Calculated properties

When CaLu2O4 (space group #62) is calculated with first-order quasi-harmonic phonons in HSE06 (with r2SCAN's k-mesh correction), the HSE06 bulk modulus (Reuss average) at 300 K is 120.0 GPa, the HSE06 average coefficient of linear thermal expansion between 300 and 1000 K is 12.68 ppm/K, the orientationally averaged CLTE at T = 300 K calculated with HSE06 is 11.5 ppm/K, the thermodynamic Grüneisen parameter at 300 K calculated with the HSE06 hybrid functional is 1.63, the isobaric molar heat capacity at 300 K using the HSE06 hybrid functional is 147.7 J/(mol K) and the HSE06 thermal pressure coefficient at 300 K is 4.19 MPa/K.